Calculated properties

Task: estimate the r²SCAN+rVV10 result for Fr2AuOH (P21/m).
Answer: V_zz(O) 14.0 ×10²¹ V/m², EFG asymmetry (O) 0.03, unsigned quadrupole coupling constant (QCC) of O 8.64 MHz, highest-frequency O NQR line 2.59 MHz, V_zz(H) 4.38 ×10²¹ V/m² and EFG asymmetry (H) 0.01

Task: estimate the DFT-r2SCAN result for monoclinic K4CdPd3O8 (C2/m, #12).
Answer: V_zz(Cd) 24.6 ×10²¹ V/m² and EFG asymmetry (Cd) 0.23

Q: What does r²SCAN+rVV10 give for orthorhombic KZnAuSe2 (Cmme, #67)?
A: The V_zz(K) is 0.75 ×10²¹ V/m², the EFG asymmetry (K) is 0.48, the unsigned quadrupole coupling constant (QCC) of K is 1.09 MHz, the highest-frequency K NQR line is 0.566 MHz, the V_zz(Zn) is 1.80 ×10²¹ V/m² and the EFG asymmetry (Zn) is 0.52.

Q: What does r²SCAN+U give for RbTiP2O7 (P21/c)?
A: The V_zz(Rb) is -3.55 ×10²¹ V/m², the EFG asymmetry (Rb) is 0.50, the unsigned quadrupole coupling constant (QCC) of Rb is 11.5 MHz, the highest-frequency Rb NQR line is 5.97 MHz, the V_zz(Ti) is 6.30 ×10²¹ V/m² and the EFG asymmetry (Ti) is 0.12.

Q: What does r²SCAN+U give for cubic Na3VP3O9N (P2_13, #198)?
A: The V_zz(N) is -7.75 ×10²¹ V/m², the EFG asymmetry (N) is 0.00, the unsigned quadrupole coupling constant (QCC) of N is 3.83 MHz and the highest-frequency N NQR line is 2.87 MHz.

Q: What does r²SCAN+rVV10 give for K6MgTe4 (P63mc)?
A: The V_zz(Mg) is 0.09 ×10²¹ V/m², the EFG asymmetry (Mg) is 0.00, the unsigned quadrupole coupling constant (QCC) of Mg is 0.433 MHz and the highest-frequency Mg NQR line is 0.130 MHz.

Task: estimate the DFT-r2SCAN result for melilite-type Sm2Be2GeO7.
Answer: V_zz(Be) -0.46 ×10²¹ V/m², EFG asymmetry (Be) 0.64, unsigned quadrupole coupling constant (QCC) of Be 0.590 MHz, highest-frequency Be NQR line 0.315 MHz, V_zz(Ge) 0.83 ×10²¹ V/m² and EFG asymmetry (Ge) 0.00

Q: What does DFT-r2SCAN give for monoclinic Ca2SnRuO6 (P2_1/c, #14)?
A: The V_zz(Ca) is -2.64 ×10²¹ V/m², the EFG asymmetry (Ca) is 0.46, the unsigned quadrupole coupling constant (QCC) of Ca is 2.61 MHz, the highest-frequency Ca NQR line is 0.546 MHz, the V_zz(Sn) is 6.60 ×10²¹ V/m² and the EFG asymmetry (Sn) is 0.45.

Q: What does DFT-r2SCAN give for tetragonal LaOsSi (P4/nmm, #129)?
A: The V_zz(La) is -5.85 ×10²¹ V/m², the EFG asymmetry (La) is 0.00, the unsigned quadrupole coupling constant (QCC) of La is 29.1 MHz, the highest-frequency La NQR line is 6.25 MHz, the V_zz(Si) is 0.13 ×10²¹ V/m² and the EFG asymmetry (Si) is 0.00.

Task: estimate the DFT-r2SCAN result for orthorhombic NaC3O3 (Fddd, #70).
Answer: V_zz(Na) -0.43 ×10²¹ V/m², EFG asymmetry (Na) 0.39, unsigned quadrupole coupling constant (QCC) of Na 1.08 MHz and highest-frequency Na NQR line 0.552 MHz

Task: estimate the r²SCAN+rVV10 result for hexagonal Ca3In5Br12 (P-62m, #189).
Answer: V_zz(Ca) -0.79 ×10²¹ V/m², EFG asymmetry (Ca) 0.11, unsigned quadrupole coupling constant (QCC) of Ca 0.784 MHz and highest-frequency Ca NQR line 0.168 MHz

Task: estimate the r²SCAN+rVV10 result for monoclinic Y2NI3 (C2/m, #12).
Answer: V_zz(N) 2.17 ×10²¹ V/m², EFG asymmetry (N) 0.18, unsigned quadrupole coupling constant (QCC) of N 1.07 MHz and highest-frequency N NQR line 0.851 MHz

Q: What does DFT-r2SCAN give for Hf4Ir5Zn (P4/mmm)?
A: The V_zz(Zn) is -0.65 ×10²¹ V/m², the EFG asymmetry (Zn) is 0.00, the unsigned quadrupole coupling constant (QCC) of Zn is 1.91 MHz and the highest-frequency Zn NQR line is 0.574 MHz.

Q: What does r²SCAN+rVV10 give for monoclinic K2Cd(SeCN)4·2H2O (C2/c, #15)?
A: The V_zz(K) is 1.06 ×10²¹ V/m², the EFG asymmetry (K) is 0.23, the unsigned quadrupole coupling constant (QCC) of K is 1.54 MHz, the highest-frequency K NQR line is 0.779 MHz, the V_zz(Cd) is -4.06 ×10²¹ V/m² and the EFG asymmetry (Cd) is 0.57.

Q: What does DFT-r2SCAN give for La2MgGa3Al4 (P-4m2)?
A: The V_zz(La) is 5.40 ×10²¹ V/m², the EFG asymmetry (La) is 0.79, the unsigned quadrupole coupling constant (QCC) of La is 26.9 MHz, the highest-frequency La NQR line is 5.38 MHz, the V_zz(Mg) is -1.71 ×10²¹ V/m² and the EFG asymmetry (Mg) is 0.00.

Q: What does r²SCAN+rVV10 give for rhombohedral BaGa2I6 (R3, #146)?
A: The V_zz(Ba) is -3.65 ×10²¹ V/m², the EFG asymmetry (Ba) is 0.00, the unsigned quadrupole coupling constant (QCC) of Ba is 20.9 MHz and the highest-frequency Ba NQR line is 10.4 MHz.